DFT results

r2SCAN+U run on Ruddlesden–Popper Ca3Mn2O7 (Cmc21, #36) finished: elastic tensor component C44 = 116 GPa, elastic tensor component C55 = 95.9 GPa, elastic tensor component C66 = 95.0 GPa
r2SCAN+rVV10 run on C18H16MnN5O4 (P-1, #2) finished: elastic tensor component C11 = 23.5 GPa, elastic tensor component C12 = 14.9 GPa, elastic tensor component C13 = 11.0 GPa, elastic tensor component C22 = 27.4 GPa, elastic tensor component C23 = 5.3 GPa, elastic tensor component C33 = 35.7 GPa
r2SCAN+rVV10 run on Ba3Pd2Bi4 (C2/m, #12) finished: elastic tensor component C44 = 18.6 GPa, elastic tensor component C55 = 25.7 GPa, elastic tensor component C66 = 12.1 GPa, elastic tensor component C15 = -11.4 GPa, elastic tensor component C25 = -11.0 GPa, elastic tensor component C35 = -6.7 GPa
r2SCAN+rVV10 run on C8H15NO2 (P-1, #2) finished: elastic tensor component C24 = 2.1 GPa, elastic tensor component C25 = 0.5 GPa, elastic tensor component C26 = -1.2 GPa, elastic tensor component C34 = 2.3 GPa, elastic tensor component C35 = 2.9 GPa, elastic tensor component C36 = -0.7 GPa
DFT-r2SCAN run on Heusler Pd2MnAl (Fm-3m, #225) finished: elastic tensor component C11 = 171 GPa, elastic tensor component C12 = 146 GPa, elastic tensor component C44 = 83.4 GPa
DFT-r2SCAN run on V5Pd4Pt (P4/mmm, #123) finished: elastic tensor component C11 = 327 GPa, elastic tensor component C12 = 22.3 GPa, elastic tensor component C13 = 140 GPa, elastic tensor component C33 = 306 GPa, elastic tensor component C44 = 120 GPa, elastic tensor component C66 = 28.0 GPa
DFT-r2SCAN run on Li4Ba3Sn8 (C2/m) finished: elastic tensor component C11 = 67.1 GPa, elastic tensor component C12 = 12.0 GPa, elastic tensor component C13 = 13.7 GPa, elastic tensor component C22 = 74.3 GPa, elastic tensor component C23 = 20.4 GPa, elastic tensor component C33 = 64.0 GPa
DFT-r2SCAN run on La11Y5O24 (C2, #5) finished: elastic tensor component C44 = 55.1 GPa, elastic tensor component C55 = 39.8 GPa, elastic tensor component C66 = 50.1 GPa, elastic tensor component C15 = 0.5 GPa, elastic tensor component C25 = 0.2 GPa, elastic tensor component C35 = 0.5 GPa
r2SCAN+rVV10 run on Sr2AuAs2 (C2/m, #12) finished: elastic tensor component C46 = -1.0 GPa
DFT-r2SCAN run on AgTiO(AsO4) (C2/c) finished: elastic tensor component C46 = 8.7 GPa
DFT-r2SCAN run on lacunar spinel GeV4S8 finished: elastic tensor component C11 = 115 GPa, elastic tensor component C12 = 37.9 GPa, elastic tensor component C44 = 51.8 GPa
DFT-r2SCAN run on Cu2Ge2AsP3 (C2) finished: elastic tensor component C46 = -11.4 GPa
DFT-r2SCAN run on NpO2(IO3) (Pna21, #33) finished: elastic tensor component C11 = 123 GPa, elastic tensor component C12 = 3.7 GPa, elastic tensor component C13 = 6.8 GPa, elastic tensor component C22 = 38.5 GPa, elastic tensor component C23 = 35.5 GPa, elastic tensor component C33 = 58.0 GPa
DFT-r2SCAN run on SrBi6V4O20 (P-1, #2) finished: elastic tensor component C44 = 43.7 GPa, elastic tensor component C55 = 36.7 GPa, elastic tensor component C66 = 24.5 GPa, elastic tensor component C14 = 0.8 GPa, elastic tensor component C15 = -24.3 GPa, elastic tensor component C16 = 0.4 GPa
DFT-r2SCAN run on CaCoIr (Imma, #74) finished: elastic tensor component C44 = 61.1 GPa, elastic tensor component C55 = 63.0 GPa, elastic tensor component C66 = 40.0 GPa
r2SCAN+rVV10 run on InSe3 (P1, #1) finished: elastic tensor component C45 = 1.4 GPa, elastic tensor component C46 = -0.9 GPa, elastic tensor component C56 = 0.5 GPa
DFT-r2SCAN run on Zr2CoNiIr2Al2 (P-4m2, #115) finished: elastic tensor component C11 = 294 GPa, elastic tensor component C12 = 115 GPa, elastic tensor component C13 = 160 GPa, elastic tensor component C33 = 249 GPa, elastic tensor component C44 = 85.9 GPa, elastic tensor component C66 = 42.7 GPa
r2SCAN+rVV10 run on C13H15NOS2 (P21, #4) finished: elastic tensor component C44 = 6.2 GPa, elastic tensor component C55 = 5.3 GPa, elastic tensor component C66 = 5.4 GPa, elastic tensor component C15 = -2.6 GPa, elastic tensor component C25 = 0.1 GPa, elastic tensor component C35 = 1.0 GPa
DFT-r2SCAN run on Ta2Pd3Pt2 (C2/m, #12) finished: elastic tensor component C11 = 372 GPa, elastic tensor component C12 = 205 GPa, elastic tensor component C13 = 165 GPa, elastic tensor component C22 = 338 GPa, elastic tensor component C23 = 235 GPa, elastic tensor component C33 = 332 GPa
r2SCAN+rVV10 run on Ba3SnP3 (P21/c, #14) finished: elastic tensor component C11 = 60.4 GPa, elastic tensor component C12 = 26.6 GPa, elastic tensor component C13 = 31.3 GPa, elastic tensor component C22 = 66.1 GPa, elastic tensor component C23 = 24.5 GPa, elastic tensor component C33 = 92.5 GPa
r2SCAN+rVV10 run on La3InTe2 (Immm, #71) finished: elastic tensor component C44 = 17.3 GPa, elastic tensor component C55 = 60.5 GPa, elastic tensor component C66 = 14.9 GPa
DFT-r2SCAN run on Cu3RuO6 (R-3, #148) finished: elastic tensor component C15 = -9.6 GPa
r2SCAN+rVV10 run on CaY2Se2S2 (P2/m, #10) finished: elastic tensor component C11 = 109 GPa, elastic tensor component C12 = 27.9 GPa, elastic tensor component C13 = 30.7 GPa, elastic tensor component C22 = 108 GPa, elastic tensor component C23 = 26.4 GPa, elastic tensor component C33 = 74.1 GPa
r2SCAN+rVV10 run on SrZn3Sb3 (R-3) finished: elastic tensor component C15 = -7.2 GPa
r2SCAN+U run on CoGaF5 (C2/c, #15) (remark: elastically unstable) finished: elastic tensor component C44 = -7.7 GPa, elastic tensor component C55 = 69.0 GPa, elastic tensor component C66 = 1.0 GPa, elastic tensor component C15 = 58.8 GPa, elastic tensor component C25 = -22.7 GPa, elastic tensor component C35 = -13.3 GPa
DFT-r2SCAN run on Sc2GaGe (Amm2) finished: elastic tensor component C11 = 181 GPa, elastic tensor component C12 = 62.8 GPa, elastic tensor component C13 = 33.8 GPa, elastic tensor component C22 = 154 GPa, elastic tensor component C23 = 44.1 GPa, elastic tensor component C33 = 209 GPa
r2SCAN+U run on FeOF (iron(III) oxyfluoride) (Pmc21, #26) finished: elastic tensor component C44 = 31.9 GPa, elastic tensor component C55 = 65.1 GPa, elastic tensor component C66 = 65.5 GPa
DFT-r2SCAN run on Sr3MgZn (Cmcm, #63) finished: elastic tensor component C11 = 38.3 GPa, elastic tensor component C12 = 12.4 GPa, elastic tensor component C13 = 7.0 GPa, elastic tensor component C22 = 30.8 GPa, elastic tensor component C23 = 12.3 GPa, elastic tensor component C33 = 38.3 GPa
r2SCAN+U run on NaVO2 (C2/m) finished: elastic tensor component C11 = 232 GPa, elastic tensor component C12 = 67.0 GPa, elastic tensor component C13 = 68.0 GPa, elastic tensor component C22 = 323 GPa, elastic tensor component C23 = 51.9 GPa, elastic tensor component C33 = 223 GPa
DFT-r2SCAN run on Ca2Rh3IrGa4 (P-4m2) finished: elastic tensor component C11 = 166 GPa, elastic tensor component C12 = 80.6 GPa, elastic tensor component C13 = 103 GPa, elastic tensor component C33 = 158 GPa, elastic tensor component C44 = 30.9 GPa, elastic tensor component C66 = 36.5 GPa
DFT-r2SCAN run on phase Pi Al3Si2O7(OH)3 finished: elastic tensor component C45 = -3.5 GPa, elastic tensor component C46 = 2.0 GPa, elastic tensor component C56 = -6.9 GPa
DFT-r2SCAN run on La3Mg4Ir4 (Immm, #71) finished: elastic tensor component C11 = 118 GPa, elastic tensor component C12 = 78.1 GPa, elastic tensor component C13 = 79.8 GPa, elastic tensor component C22 = 125 GPa, elastic tensor component C23 = 55.9 GPa, elastic tensor component C33 = 127 GPa